Computed values

Q: What does r2SCAN give for orthorhombic Hf₄O₁₁Sc₂ in Amm2?
A: The formation energy is -3.62 eV per atom.

Task: estimate the r2SCAN result for the (010) surface of Ti4In in Immm (7.8 Å film).
Answer: mean distance to the nearest neighbour 2.797 Å, distance between the film's outermost nuclei 6.228 Å and shortest distance between two atoms 2.750 Å

Q: What does r2SCAN+rVV10 give for monoclinic Bi₂La₆SbSe₃ in C2/m?
A: The volume is 31.9 Å³ per atom.

Task: estimate the r2SCAN+SOC result for Co2SbTe3 in Pm.
Answer: spin magnetisation 0.09 T

Q: What does r2SCAN give for orthorhombic AgAuLa₂Zn₄ in Amm2?
A: The interband ε2 (3 eV) is 9.5 and the interband ε2 (5 eV) is 5.8.

Q: What does r2SCAN give for tetragonal As₂Co₂Sr in I4/mmm?
A: The states at the Fermi level is 0.51 per eV per atom.

Q: What does HSE06 give for orthorhombic B₂CaSe₄ in Cccm?
A: The computed smallest direct gap is 2.397 eV.

Task: estimate the r2SCAN result for Er2FeSi2 in C2/m.
Answer: permittivity at 633 nm (ε1) 3.0 and permittivity at 633 nm (ε2) 18